Calculated properties

HSE06+D3(BJ) gives TaReS3Te (space group P3m1) an elastic constant C13 of 21.06 GPa, an elastic constant C33 of 102.5 GPa, an elastic constant C44 of 20.50 GPa, a largest spin moment on one atom of 0.340 μB and a Poisson's ratio (Hill average) of 0.332.

DFT (PBEsol) gives KInSe2 (space group P-3m1) an elastic constant C13 of 18.59 GPa, an elastic constant C33 of 74.22 GPa, an elastic constant C44 of 20.25 GPa, a Poisson's ratio (Hill average) of 0.270, a longitudinal speed of sound in a polycrystal of 3.741 km/s and a transverse speed of sound in a polycrystal of 2.099 km/s.

DFT (PBEsol) gives Cd2AlBiO6 (space group R3) an elastic constant C13 of 95.60 GPa, an elastic constant C33 of 180.4 GPa, an elastic constant C44 of 67.73 GPa, a Poisson's ratio (Hill average) of 0.298, a longitudinal speed of sound in a polycrystal of 5.582 km/s and a transverse speed of sound in a polycrystal of 2.994 km/s.

DFT-LDA predicts that CaAg2S2 (space group P-3m1) has an elastic constant C13 of 55.34 GPa, an elastic constant C33 of 111.6 GPa, an elastic constant C44 of 35.16 GPa, a Poisson's ratio (Hill average) of 0.319, a longitudinal speed of sound in a polycrystal of 4.686 km/s and a transverse speed of sound in a polycrystal of 2.416 km/s.

DFT (PBEsol) predicts that NiRhAl2 (space group P3m1) has an elastic constant C13 of 91.73 GPa, an elastic constant C33 of 325.1 GPa, an elastic constant C44 of 50.92 GPa, a Drude plasma energy (mean over directions) of 4.972 eV, a Drude plasma energy (in the basal plane) of 5.603 eV and a Drude plasma energy (along c) of 3.373 eV.

rVV10 gives Ga6Se5S (space group P3m1) an elastic constant C13 of 13.45 GPa, an elastic constant C33 of 38.11 GPa, an elastic constant C44 of 9.49 GPa and a Poisson's ratio (Hill average) of 0.262.

HSE06 hybrid DFT predicts that Ti2GaN (space group R-3m) has an elastic constant C13 of 94.30 GPa, an elastic constant C33 of 321.0 GPa, an elastic constant C44 of 101.3 GPa, a Poisson's ratio (Hill average) of 0.230, a longitudinal speed of sound in a polycrystal of 7.513 km/s and a transverse speed of sound in a polycrystal of 4.450 km/s.

DFT (PBEsol) gives Ca4Ta2O9 (space group P6_3/m) an elastic constant C13 of 59.44 GPa, an elastic constant C33 of 131.1 GPa, an elastic constant C44 of 44.38 GPa, a Poisson's ratio (Hill average) of 0.295, a longitudinal speed of sound in a polycrystal of 5.686 km/s and a transverse speed of sound in a polycrystal of 3.065 km/s.

DFT (PBEsol) predicts that V2NiCu (space group P4/mmm) has an elastic constant C13 of 172.5 GPa, an elastic constant C33 of 274.1 GPa, an elastic constant C44 of 136.7 GPa, a Poisson's ratio (Hill average) of 0.341, a longitudinal speed of sound in a polycrystal of 6.194 km/s and a transverse speed of sound in a polycrystal of 3.045 km/s.

r2SCAN meta-GGA predicts that Al3Ga3P4As2 (space group P3m1) has an elastic constant C13 of 40.08 GPa, an elastic constant C33 of 173.6 GPa, an elastic constant C44 of 45.90 GPa, a Poisson's ratio (Hill average) of 0.244, a Vickers hardness (empirical estimate) of 7.861 GPa and a longitudinal speed of sound in a polycrystal of 6.462 km/s.

DFT (PBEsol) gives Mg2Pb3S3Se2 (space group R-3m) an elastic constant C13 of 47.09 GPa, an elastic constant C33 of 100.6 GPa, an elastic constant C44 of 42.81 GPa, a Poisson's ratio (Hill average) of 0.284, a longitudinal speed of sound in a polycrystal of 3.999 km/s and a transverse speed of sound in a polycrystal of 2.197 km/s.

DFT (PBEsol) gives Ba2CaSe3 (space group P-3m1) an elastic constant C13 of 31.78 GPa, an elastic constant C33 of 69.71 GPa, an elastic constant C44 of 33.93 GPa, a Poisson's ratio (Hill average) of 0.260, a longitudinal speed of sound in a polycrystal of 3.979 km/s and a transverse speed of sound in a polycrystal of 2.266 km/s.

rev-vdW-DF2 gives TePBr (space group P3m1) an elastic constant C13 of 16.41 GPa, an elastic constant C33 of 36.88 GPa, an elastic constant C44 of 15.43 GPa and a Poisson's ratio (Hill average) of 0.241.

DFT (PBEsol) predicts that CsPbBiI6 (space group P312) has an elastic constant C13 of 6.49 GPa, an elastic constant C33 of 4.85 GPa, an elastic constant C44 of 3.69 GPa, a Poisson's ratio (Hill average) of 0.362, a longitudinal speed of sound in a polycrystal of 1.414 km/s and a transverse speed of sound in a polycrystal of 0.657 km/s.

DFT (PBEsol) predicts that CsLi2As (space group R-3m) has an elastic constant C13 of 0.54 GPa, an elastic constant C33 of 39.26 GPa, an elastic constant C44 of 4.76 GPa and a Poisson's ratio (Hill average) of 0.226.

vdW-DF2 gives Yb4Bi2O (space group I4/mmm) an elastic constant C13 of 24.06 GPa, an elastic constant C33 of 82.75 GPa, an elastic constant C44 of 25.26 GPa, a median energy of the optical transitions of 3.057 eV, a Poisson's ratio (Hill average) of 0.222 and a longitudinal speed of sound in a polycrystal of 3.001 km/s.

DFT (PBEsol) gives RuPb2 (space group P4/mmm) an elastic constant C13 of 34.01 GPa, an elastic constant C33 of 114.3 GPa, an elastic constant C44 of 3.56 GPa and a Poisson's ratio (Hill average) of 0.397.

LDA+SOC gives KLaI4 (space group P4/mmm) an elastic constant C13 of 10.49 GPa, an elastic constant C33 of 33.81 GPa, an elastic constant C44 of 4.99 GPa, a Poisson's ratio (Hill average) of 0.325, a longitudinal speed of sound in a polycrystal of 2.759 km/s and a transverse speed of sound in a polycrystal of 1.404 km/s.

DFT (PBEsol) gives Cs2NaP (space group P6_3/mmc) an elastic constant C13 of 8.06 GPa, an elastic constant C33 of 5.13 GPa, an elastic constant C44 of 9.49 GPa, a Poisson's ratio (Hill average) of 0.225, a longitudinal speed of sound in a polycrystal of 2.150 km/s and a transverse speed of sound in a polycrystal of 1.281 km/s.

r2SCAN meta-GGA gives β-MoGe2 (space group I4/mmm) an elastic constant C13 of 84.74 GPa, an elastic constant C33 of 371.0 GPa, an elastic constant C44 of 156.4 GPa, a Poisson's ratio (Hill average) of 0.177, a longitudinal speed of sound in a polycrystal of 6.454 km/s and a transverse speed of sound in a polycrystal of 4.043 km/s.

BLYP+D3(BJ) predicts that AgAu3Al4O8 (space group R-3m) has an elastic constant C13 of 68.02 GPa, an elastic constant C33 of 469.0 GPa, an elastic constant C44 of 14.58 GPa, a Poisson's ratio (Hill average) of 0.344, a longitudinal speed of sound in a polycrystal of 5.333 km/s and a transverse speed of sound in a polycrystal of 2.602 km/s.

DFT (PBEsol) gives NaIrS2 (space group R3m) an elastic constant C13 of 44.21 GPa, an elastic constant C33 of 91.15 GPa, an elastic constant C44 of 12.12 GPa, a Poisson's ratio (Hill average) of 0.337, a longitudinal speed of sound in a polycrystal of 4.221 km/s and a transverse speed of sound in a polycrystal of 2.094 km/s.

DFT (PBEsol) gives BaHfN2 (space group I-42d) an elastic constant C13 of 75.62 GPa, an elastic constant C33 of 80.81 GPa, an elastic constant C44 of 39.33 GPa, a Poisson's ratio (Hill average) of 0.346, a longitudinal speed of sound in a polycrystal of 4.137 km/s and a transverse speed of sound in a polycrystal of 2.007 km/s.

DFT (PBEsol) gives CsIrS2 (space group R-3m) an elastic constant C13 of 43.22 GPa, an elastic constant C33 of 99.61 GPa, an elastic constant C44 of 40.55 GPa, a Poisson's ratio (Hill average) of 0.257, a longitudinal speed of sound in a polycrystal of 4.295 km/s and a transverse speed of sound in a polycrystal of 2.458 km/s.

DFT (PBEsol) predicts that Lu6CoO12 (space group R-3) has an elastic constant C13 of 105.1 GPa, an elastic constant C33 of 274.4 GPa, an elastic constant C44 of 65.26 GPa, a largest spin moment on one atom of 1.408 μB, a Poisson's ratio (Hill average) of 0.327 and a longitudinal speed of sound in a polycrystal of 5.205 km/s.